- O4SiV2 (Pnma), at 600 K: r2SCAN+U median mean free path of heat carriers 33 nm, median vg (heat carriers) 3.9 km/s, median lifetime of heat-carrying phonons 7.7 ps